{"compound": "CrNiRh2", "space_group": "Pmmm", "method": "r²SCAN", "intraband plasma frequency [eV]": 5.01, "v_F,rms [×10⁵ m/s]": 3.35, "ρ_0λ product [×10⁻¹⁶ Ω m²]": 7.13, "smallest principal plasma frequency [eV]": 4.37, "ω_p,max [eV]": 5.84, "resistivity–mean free path product along the best axis [×10⁻¹⁶ Ω m²]": 5.53}
{"compound": "LaMnInSe3", "space_group": "Pnma", "method": "r²SCAN+rVV10 shifted to the HSE06 gap", "calculated blueshift of the absorption onset from the bandgap [eV]": 0.26, "photon energy at which the direct absorption coefficient reaches 10 μm⁻¹ [eV]": 2.31, "absorption coefficient at 589 nm from direct transitions [per μm]": 1.1, "ideal solar conversion efficiency of a 0.5 micron thick PV cell without phonon-assisted absorption [%]": 18.0}
{"compound": "SnLa4PTe2", "space_group": "P2/m, no. 10", "method": "r²SCAN+rVV10", "occupied Te 5p band centre relative to E_F [eV]": -3.54}
{"compound": "Sc5Ge3", "space_group": "P63/mcm", "method": "r²SCAN", "enthalpy of formation [eV/atom]": -0.92}
{"compound": "VTiCl6", "space_group": "P-31m, no. 162", "method": "r²SCAN + SOC", "magnetic anisotropy energy (MAE) [meV per magnetic atom]": 0.036}
{"compound": "Tl2Zr6H", "space_group": "Fm-3m, no. 225", "method": "r²SCAN", "main component V_zz of the EFG tensor at Zr [×10²¹ V/m²]": -6.62, "quadrupole asymmetry parameter for zirconium": 0.00, "magnitude of e²qQ/h at the Zr site [MHz]": 28.2, "Zr NQR frequency ν_NQR (highest line) [MHz]": 8.45, "main component V_zz of the EFG tensor at Tl [×10²¹ V/m²]": 0.00, "main component V_zz of the EFG tensor at H [×10²¹ V/m²]": 0.00}
{"compound": "Al2Ca3As4", "space_group": "C2/c, no. 15", "system": "+2.4% (010) biaxial strain", "method": "PBEsol", "lowest zone-centre optic mode frequency (negative when imaginary) [cm⁻¹]": 56.34}
{"compound": "P4/mmm TiAl(110)/Pmc21 InGaN2(100) [wurtzite (11-20)]", "method": "r²SCAN+rVV10 with HSE06 band edges", "remark": "this method failed a lab check: a barrier's change between two metals on one substrate", "electron barrier height [eV]": -0.34, "hole barrier height [eV]": 1.93}
{"compound": "Ir6SrSiSb3", "space_group": "P-6m2, no. 187", "method": "r²SCAN", "main component V_zz of the EFG tensor at Sb [×10²¹ V/m²]": -9.19, "quadrupole asymmetry parameter for antimony": 0.87, "magnitude of e²qQ/h at the Sb site [MHz]": 121, "Sb NQR frequency ν_NQR (highest line) [MHz]": 32.6}
{"compound": "SnLa2N", "space_group": "Cccm, no. 66", "method": "r²SCAN+rVV10", "main component V_zz of the EFG tensor at La [×10²¹ V/m²]": 23.3, "quadrupole asymmetry parameter for lanthanum": 0.65, "magnitude of e²qQ/h at the La site [MHz]": 116, "La NQR frequency ν_NQR (highest line) [MHz]": 23.7, "main component V_zz of the EFG tensor at Sn [×10²¹ V/m²]": -19.2, "quadrupole asymmetry parameter for tin": 0.64}
{"compound": "ordered ZnTe0.5Se0.5", "space_group": "I-42d, no. 122", "measured": "ZnTe0.5Se0.5 (alloy, F-43m): band gap 2.3 eV", "method": "evGW0", "calculated E_gap [eV]": 2.71}
{"compound": "Rb6MoP4", "space_group": "P63mc", "method": "r²SCAN+rVV10", "enthalpy of formation [eV/atom]": -0.52}